ScHfO [P4/nmm, #129] by vdW-DF3-opt2 -> volume 15 Å³ per atom
RhCuTe4 [P2/m, #10], uniaxially strained by +1.6% along [100] by HSE -> volume 26 Å³ per atom
Ba3Pd3Au2 [Cmcm] by r²SCAN -> volume 28 Å³ per atom
RaSe2 [C2/c, #15] by GGA-PBEsol -> volume 34 Å³ per atom
Mn4Ga3Ge [P4/mmm] by r²SCAN -> volume 14 Å³ per atom
Zr6PdSe2 [P-62m, #189], under an applied pressure of 5 GPa by HSE -> volume 19 Å³ per atom
MnTiF6·6H2O [R-3] by r²SCAN+U+rVV10 -> volume 10 Å³ per atom
YAgMo2O8 [C2/m] by r²SCAN -> volume 13 Å³ per atom
NaCdMnCl5 [C2/c, #15] by r²SCAN+U+rVV10 -> volume 26 Å³ per atom
Fr2Ag3Cl5 [C2/m, #12] by PET-MAD-S 1.6 (machine-learned potential) -> volume 30 Å³ per atom
Hg2Co12Si16O41Cl8 [Cm, #8] by r²SCAN+U+rVV10 -> volume 17 Å³ per atom
Ba2HfZrP4 [P2/m, #10] by MACE-MPA-0 (machine-learned potential) -> volume 25 Å³ per atom